Simulation summary

Ag5CuCl8 in I-4 was studied in r2SCAN+rVV10, where its formation energy relative to the convex hull equals 36 meV per atom, its energy of cohesion equals 2.84 eV per atom, its total DOS at the Fermi energy equals 0.50 per eV per atom, its γ_band equals 16.7 mJ/(mol K²) and its density equals 4.75 g/cm^3.

TaFe2Pt in I-4m2 was studied in r2SCAN, where its formation energy relative to the convex hull equals 55 meV per atom, its energy of cohesion equals 6.03 eV per atom, its total DOS at the Fermi energy equals 0.66 per eV per atom, its γ_band equals 6.24 mJ/(mol K²), its density equals 14.4 g/cm^3 and its DFT+SOC formation energy equals -0.294 eV per atom.

ScMo3Fe8 in P3m1 was studied in r2SCAN, where its formation energy relative to the convex hull equals 138 meV per atom, its energy of cohesion equals 4.76 eV per atom, its total DOS at the Fermi energy equals 0.77 per eV per atom, its γ_band equals 21.8 mJ/(mol K²) and its density equals 8.08 g/cm^3.

Within r2SCAN, Ta3Cr8Si8 in Pnma is found to have a formation energy relative to the convex hull of 0.0 meV per atom, an energy of cohesion of 5.04 eV per atom, a total DOS at the Fermi energy of 0.54 per eV per atom, a γ_band of 24.3 mJ/(mol K²), a density of 7.85 g/cm^3 and a DFT+SOC formation energy of -0.353 eV per atom.

La8CoPdPt2 in P2/m was studied in r2SCAN, where its formation energy relative to the convex hull equals 102 meV per atom, its energy of cohesion equals 4.83 eV per atom, its total DOS at the Fermi energy equals 0.72 per eV per atom, its γ_band equals 20.4 mJ/(mol K²), its density equals 7.17 g/cm^3 and its DFT+SOC formation energy equals -0.519 eV per atom.

Within r2SCAN, Ti4Fe3Ir in P4/mmm is found to have a formation energy relative to the convex hull of 18 meV per atom, an energy of cohesion of 5.41 eV per atom, a total DOS at the Fermi energy of 0.46 per eV per atom, a γ_band of 8.64 mJ/(mol K²), a density of 8.38 g/cm^3 and a DFT+SOC formation energy of -0.430 eV per atom.

Within PBEsol+DMFT, MoRu5 in Cmmm is found to have a Sommerfeld coefficient of 18.462 mJ/(mol K²).

Within r2SCAN, Pd8PTe2 in C2/m is found to have a formation energy relative to the convex hull of 69 meV per atom, an energy of cohesion of 4.02 eV per atom, a total DOS at the Fermi energy of 0.45 per eV per atom, a γ_band of 11.6 mJ/(mol K²), a density of 10.39 g/cm^3 and a DFT+SOC formation energy of -0.304 eV per atom.